crystal & space group & theory & result \\
\hline
orthorhombic AgK2Sb & No. 63 & PET-OMat-S+D3(BJ) (machine-learned potential) & volume of the conventional unit cell 526.6 Å³; number of formula units Z 4; volume per atom 32.91 Å³ \\
tetragonal IrCaSi3 & No. 107 & r2SCAN & volume of the conventional unit cell 173.0 Å³; number of formula units Z 2; volume per atom 17.30 Å³ \\
V2CuSi & P4/mmm & HISS & volume of the conventional unit cell (Z = 1) 49.16 Å³ \\
Ho3Fe2Si3 & Cmcm & PBE & volume of the conventional unit cell (Z = 4) 577.0 Å³ \\
trigonal Mg5CaSb2As2 & No. 164 & r2SCAN+rVV10 & volume of the conventional unit cell (Z = 1) 245.0 Å³ \\
In3GaP3Sb & Pm & BEEF-vdW & volume of the conventional unit cell (8 atoms) 221.8 Å³; volume per atom 27.72 Å³ \\
rhombohedral SrBaSTe & No. 160 & LDA & volume of the conventional unit cell (hexagonal axes) 394.9 Å³; number of formula units Z 3; volume per atom 32.91 Å³ \\
ZrSn2GeO8 & I-4 & HSE06 & volume of the conventional unit cell 259.3 Å³; number of atoms in the cell 24 \\
cubic RuSe2 & No. 205 & optB88-vdW & volume of the conventional unit cell 218.4 Å³; number of atoms in the cell 12 \\
tetragonal GaIn4Mg3Ba2 & No. 115 & r2SCAN & volume of the conventional unit cell 286.2 Å³; number of atoms in the cell 10; volume per atom 28.62 Å³ \\
monoclinic MnMg4Te4Se & No. 8 & HSE06 & volume of the conventional unit cell (20 atoms) 638.2 Å³ \\
tetragonal Pt4Fe & No. 87 & SevenNet-l3i5 (machine-learned potential) & volume of the conventional unit cell 148.2 Å³; number of formula units Z 2; volume per atom 14.82 Å³ \\
trigonal Co2PtIr3 & No. 156 & PET-OMat-S (machine-learned potential) & volume of the conventional unit cell (6 atoms) 82.50 Å³ \\
tetragonal AlGa2N3 & No. 119 & optB86b-vdW & volume of the conventional unit cell 134.6 Å³; number of atoms in the cell 12 \\
monoclinic NbTaY2N4O2 & No. 5 & r2SCAN & volume of the conventional unit cell 249.5 Å³; number of formula units Z 2 \\
orthorhombic Zn8Fe4Lu & No. 42 & PBE & volume of the conventional unit cell 759.2 Å³; number of formula units Z 4 \\